Computed values

Within r2SCAN+U+rVV10, beta-iron(II) molybdate is found to have a maximum magnetic moment on an individual atom of 3.45 μ_B, a magnetization of 0.00 T and a magnetic energy difference ΔE = E_other − E_FM (lowest-energy other order) of -1 meV per magnetic atom. Within HSE06, substitutional C on the O site neighboring substitutional C on the O site in monoclinic hafnium oxide [P21/c] (remark: a level of C_O–C_O may be missing; shallow levels aren't counted) is found to have a most negative stable charge state of -4 e. Sr2Cu2S3 [C2/m] was studied in HSE06+SOC, where its σ/τ (undoped, best-conducting axis, 900 K) equals 0.00011 ×10¹⁸ per Ω m s, its second-largest eigenvalue of the σ/τ tensor at zero doping and 900 K equals 0.00011 ×10¹⁸ per Ω m s and its relaxation-time-normalized conductivity at 900 K (undoped, third-highest principal value) equals 5.5e-05 ×10¹⁸ per Ω m s. Ni4Pd5Ag [P4/mmm] was studied in r2SCAN, where its ω_p equals 5.94 eV, its rms electron group velocity at E_F equals 4.14 ×10⁵ m/s, its electrical resistivity times electron MFP equals 8.09 ×10⁻¹⁶ Ω m², its lowest plasma frequency ω_p equals 5.31 eV, its plasma frequency along the direction where it is highest equals 6.24 eV and its resistivity scaling figure of merit ρλ for the best axis equals 6.68 ×10⁻¹⁶ Ω m². Within r2SCAN+rVV10, the Ta (110) [Im-3m]/LiNbO3 (11-20) [R3c] interface is found to have a minimum interfacial distance of 1.93 Å and a dipole-induced potential shift at the interface of 0.757 eV. La2SeSF2 [P4mm] was studied in r2SCAN, where its lattice vibrational free energy at 50 K equals 33 meV per atom, its lattice vibrational free energy at 100 K equals 30 meV per atom, its lattice vibrational free energy at 200 K equals 12 meV per atom, its lattice vibrational free energy at 298 K equals -16 meV per atom, its lattice vibrational free energy at 600 K equals -145 meV per atom and its lattice vibrational free energy at 1000 K equals -374 meV per atom. Within r2SCAN+rVV10, C9H14Br5Cu2N [P-1] is found to have a ⟨V_Bader⟩(N) of 7.5 Å³, a ⟨V_Bader⟩(H) of 6.2 Å³, a ⟨V_Bader⟩(Cu) of 12.4 Å³, a ⟨V_Bader⟩(C) of 10.7 Å³ and a ⟨V_Bader⟩(Br) of 34.4 Å³. Within r2SCAN, CrCoPt6 [P4/mmm] is found to have a mass density of 18.2 g/cc.